DFT results

tetragonal Mg4In (space group I4/m)
functional: r2SCAN meta-GGA
unit cell volume (Z = 2): 224.6 Å³